chalcopyrite CdSiAs$_2$ was studied in revPBE+D3, where its static k value equals 15.0.
orthorhombic TiTe$_5$ [Cmcm] was studied in r²SCAN+D4, where its net spin moment equals 0.00 μB per atom.
orthorhombic AuRhS$_2$ [Pmmm] was studied in DFT (r2SCAN), where its shear modulus G equals 23 GPa and its modulus of elasticity equals 65 GPa.
Within DFT (r2SCAN), SrSi6N8 [Imm2] is found to have a powder SHG coefficient of 1.75 pm/V, a maximum second-order NLO coefficient d for co-polarized fundamental and SH waves of 4.23 pm/V and a Miller's delta of 0.049 pm/V.
orthorhombic Pb$_3$SeTe$_2$ [Immm] was studied in DFT (r2SCAN) (remark: without LO-TO splitting), where its ω$_{max}$(Γ) equals 115 cm⁻¹.
Within MS2, rhombohedral Zr$_2$VAl$_3$ [R$\bar{3}$m] ([0001] axis strained uniaxially by +2.4%) is found to have a net spin moment of 0.26 μB per atom.
Within r²SCAN+U+rVV10, CsKMnCl4 [P21/m] is found to have an n-type DOS effective mass of 0.61 m0, a conduction-band effective DOS at 300 K of 1.2e+19 cm^-3, a gap to the next-higher conduction band in the same spin channel of 0.11 eV, an effective mass of holes of 2.0 m0, a valence-band density-of-states effective mass of 5.3 m0 and a 300 K effective density of valence-band states N$_V$ of 3.1e+20 cm^-3.
tetragonal Nb$_3$Ga$_2$ [P4/mbm] was studied in AM05 (remark: doubtful: it includes the strain energy of another functional's geometry), where its formation energy equals -0.42 eV/atom.
Within DFT (r2SCAN), monoclinic Rb$_2$SiH$_2$F$_4$ [C2/m] is found to have an avg. Bader charge (Rb) of 0.91 e, an avg. Bader charge (Si) of 3.22 e, an avg. Bader charge (H) of -0.73 e and an avg. Bader charge (F) of -0.89 e.
Ba3La3MgSe8 [R-3m] was studied in r²SCAN+rVV10, where its nearest-neighbour bond length d(Mg–Se) equals 2.87 Å, its nearest-neighbour bond length d(La–Se) equals 3.02 Å and its nearest-neighbour bond length d(Ba–Se) equals 3.23 Å.
cubic TaMnFeCo [F$\bar{4}$3m] was studied in DFT (r2SCAN), where its reflectivity at 450 nm equals 55 %, its reflectivity at 550 nm equals 55 %, its reflectivity at 633 nm equals 54 % and its reflectivity at 650 nm equals 54 %.
Within MS1, tetragonal ordered GaP$_{0.2}$As$_{0.8}$ [I$\bar{4}$m2] is found to have an average electron effective mass of 0.05 m0.
cubic VMn [Pm$\bar{3}$m] (j: 0.95, double counting: fixed, bands: pbesol, kelvin: 600) was studied in PBEsol+DMFT at 600 K with J = 0.95 eV and a fixed double counting, paramagnetic, where its gap in the paramagnetic DMFT spectral function equals 0.0 eV, its DMFT mass enhancement equals 1.78, its DMFT Sommerfeld coefficient C$_{el}$/T per formula unit equals 6.1 mJ/(mol K²), its DMFT long-time local moment along one axis in the paramagnetic state, maximum over sites equals 0.68 μB and its largest unscreened (instantaneous) local moment along one axis within DMFT equals 2.32 μB.
Within DFT (r2SCAN), orthorhombic KLiO [Pnma] is found to have a number of 3p electrons per potassium atom in filled states of 6.0, a centre of gravity of the occupied K 3p states with respect to the top of the valence band of -13.04 eV, a number of 2p electrons per oxygen atom in filled states of 5.5 and a centre of gravity of the occupied O 2p states with respect to the top of the valence band of -0.67 eV.
Within r²SCAN+rVV10, NiMnS4 [C2/m] (at 600 K) (remark: metallic, and in good metals electrons carry most of the heat; the lattice part leaves out scattering by electrons, so may be too high) is found to have a lattice contribution to the thermal conductivity along a within one grain of size 100 nm of 3.9 W/(m·K), a single-grain lattice thermal conductivity κ$_l$ (b axis, 100 nm grain) of 19 W/(m·K) and a lattice thermal conductivity along the c axis within a single 100 nm grain of 15 W/(m·K).
tetragonal Sr$_2$FeNbO$_6$ [P4/mmm] was studied in r²SCAN+U, where its valence-band hole effective mass within the ab plane equals 6.1 m0 and its m$_h$* along c equals 0.41 m0.
tetragonal InGa$_2$As$_3$ [I$\bar{4}$m2] was studied in SG4, where its formation energy equals -0.22 eV/atom.
rhombohedral YScO$_3$ [R$\bar{3}$] (temp. 600 K) was studied in DFT (r2SCAN), where its size of cubic forces relative to harmonic forces in per cent for classical thermal motion equals 20, its four-phonon scattering as a percentage of all scattering of heat-carrying phonons equals 6 and its percentage of κ$_{lat}$ carried by phonon coherences equals 13.
Within DFT (r2SCAN), tetragonal NbRh$_3$Ga$_2$ [P4/mmm] is found to have an unscreened plasma energy ħω_pl of 5.3 eV, a Fermi velocity v$_F$ (rms) of 0.69 ×10⁶ m/s, a total DOS at the Fermi level (both spins) of 0.32 per eV per atom, an electron-phonon coupling strength of 0.35, a λ$_{tr}$ of 0.36 and a median phonon energy weighted by α_tr²F(ω)/ω of 15 meV.
Within r²SCAN+rVV10, orthorhombic K$_4$HCl$_3$ [Cmmm] is found to have an average QTAIM atomic volume of K of 22.3 Å3, an average QTAIM atomic volume of H of 25.9 Å3 and an average QTAIM atomic volume of Cl of 38.6 Å3.
Within r²SCAN+U, monoclinic Ag$_2$CuMnO$_4$ [P2/m] is found to have an n-type DOS effective mass of 0.59 m0, a conduction-band effective DOS at 300 K of 1.1e+19 cm^-3, a gap to the next-higher conduction band in the same spin channel of 1.05 eV, an effective mass of holes of 2.6 m0, a valence-band density-of-states effective mass of 4.0 m0 and a 300 K effective density of valence-band states N$_V$ of 2e+20 cm^-3.
A dilute V solute in HfMnSb2 [P-3m1] was studied in DFT (r2SCAN) (remark: it replaces Mn; with a chemical potential of -0.35 eV for the replaced atom), where its heat of solution ΔH$_{sol}$ from the pure element equals -0.41 eV.
Within hybrid DFT (HSE06), a Zr$_{\mathrm{Si}}$-v$_{\mathrm{O}}$ pair in alpha-quartz SiO$_2$ is found to have a pair binding energy (Zr$_{\mathrm{Si}}^{0}$ + v$_{\mathrm{O}}^{0}$ → (Zr$_{\mathrm{Si}}$–v$_{\mathrm{O}}$)$^{0}$, positive = bound) of 0.06 eV and a pair binding energy (Zr$_{\mathrm{Si}}^{-1}$ + v$_{\mathrm{O}}^{0}$ → (Zr$_{\mathrm{Si}}$–v$_{\mathrm{O}}$)$^{-1}$, positive = bound) of 0.80 eV.
Within DFT (r2SCAN), 2H-GaS is found to have a fixed-lattice dE_CBM/dT at 300 K of -0.34 meV/K, a conduction band edge shift due to zero-point motion in a fixed cell of -67 meV and a conduction band edge shift at 300 K (fixed lattice) of -136 meV.